| formula | symmetry | functional | result |
|---|---|---|---|
| ZnNi2Sb | Fm-3m | optB88-vdW | unit cell volume (Z = 4) 228.2 Å³ |
| chalcopyrite CuAlS2 | I-42d | HSE06 | unit cell volume (16 atoms) 298.7 Å³ |
| delafossite AgInO2 | R-3m | r2SCANh | unit cell volume (hexagonal axes, Z = 3) 175.7 Å³ |
| InGa<sub>6</sub>P<sub>5</sub>As<sub>2</sub> | R3m, no. 160 | GFN1-xTB (tight binding) | unit cell volume (hexagonal axes, Z = 3) 971.8 Å³ |
| zirconium oxide ZrO<sub>2</sub> | P4<sub>2</sub>/nmc, no. 137 | PET-MAD-S 1.6 (machine-learned potential) | unit cell volume 67.82 Å³; number of atoms in the cell 6 |
| Na4H4TeS3 | Cm | HSE06 | volume of the conventional unit cell 442.5 Å³; number of atoms in the cell 24; volume per atom 18.44 Å³ |
| palmierite-type Sr<sub>3</sub>V<sub>2</sub>O<sub>8</sub> | - | PET-OMAD-S (machine-learned potential) | volume of the conventional unit cell (hexagonal axes) 538.3 Å³; number of atoms in the cell 39 |
| CoMo<sub>3</sub> intermetallic | Immm, no. 71 | HSE06 | cell volume (Z = 2) 117.3 Å³ |
| copper cobalt selenide CuCo<sub>2</sub>Se<sub>2</sub> | P-4m2, no. 115 | r2SCAN | cell volume (5 atoms) 87.20 Å³ |
| Ag<sub>2</sub>BiTeI<sub>3</sub> | Amm2, no. 38 | r2SCAN+rVV10 | unit cell volume (Z = 2) 484.5 Å³ |
| BaHI | P4/nmm | r2SCAN+rVV10 | unit cell volume (Z = 2) 170.8 Å³ |
| magnesium iron germanide MgFe<sub>2</sub>Ge<sub>2</sub> | I4/mmm, no. 139 | r2SCAN | volume of the unit cell (10 atoms) 154.3 Å³ |
| cubic NaTaO3 | Pm-3m | MACE-MPA-0 (machine-learned potential) | cell volume (Z = 1) 63.19 Å³ |
| scandium chromium aluminum carbide Sc<sub>2</sub>Cr<sub>4</sub>Al<sub>3</sub>C<sub>3</sub> | C2/c, no. 15 | r2SCAN | cell volume (Z = 4) 611.5 Å³ |
| neodymium magnesium germanide Nd<sub>4</sub>Mg<sub>7</sub>Ge<sub>6</sub> | C2/m, no. 12 | r2SCAN | volume of the conventional unit cell (34 atoms) 776.6 Å³; volume per atom 22.84 Å³ |
| lanthanum cobalt nickel phosphide LaCoNiP<sub>2</sub> | I-4m2, no. 119 | HSE06 | volume of the unit cell 160.2 Å³; number of formula units Z 2; volume per atom 16.02 Å³ |